Calculated properties

crystal; symmetry; theory; result
SrPt2GaSn; P21/m; r2SCAN meta-GGA; "quadrupole coupling size (Ga) 14.1 MHz; highest NQR line (Ga) 7.06 MHz; field gradient Vzz (Sn) 4.61 ×10²¹ V/m²; field gradient's asymmetry (Sn) 0.20"
AlZn₄La₂Si₃; P-4m2; r2SCAN meta-GGA; "quadrupole coupling size (Al) 11.5 MHz; highest NQR line (Al) 3.45 MHz"